PBEsol predicts that orthorhombic Sc₃Zn₄Si₄ [Immm] has a unit-cell volume (22 atoms) of 350.3 Å³ and a volume per atom of 15.92 Å³.
PET-OMat-S (machine-learned potential) gives WRuIr2O8 [P2/m] a unit cell volume (Z = 1) of 134.1 Å³.
MACE-MPA-0 (machine-learned potential) predicts that monoclinic Mg₃Te₂S [Cc] has a unit-cell volume (Z = 4) of 727.7 Å³.
r2SCAN predicts that hexagonal Y₃CuAl₅ [P-62m] has a volume of the unit cell of 182.6 Å³, a number of atoms in the cell of 9 and a volume per atom of 20.29 Å³.